formula & space group & functional & remark & total magnetic moment per formula unit [μB] \\
\hline
tetragonal Hf$_{5}$Te$_{2}$ & I4/mmm & r²SCAN+D4 & - & 0.00 \\
tetragonal UPtGa$_{5}$ & P4/mmm & DFT-PBEsol & not the ground state; doubtful & 0.85 \\
MnRuAs2 & Pmn21 & DFT (r2SCAN) & - & 3.17 \\
monoclinic NiCoAlO$_{4}$ & P2/c & r²SCAN+U & - & 0.00 \\
orthorhombic Ca$_{2}$Si$_{2}$AsP$_{3}$ & Cmm2 & DFT (r2SCAN) & - & 0.00 \\
tetragonal LiMgAs & P4/nmm & DFT (r2SCAN) & - & 0.00 \\
TbAg2Si2 & No. 139 & mBEEF & other calculations of this phase find no net moment & 5.88 \\
monoclinic K$_{2}$SiSe$_{4}$ & C2/m & r²SCAN+rVV10 & - & 0.00 \\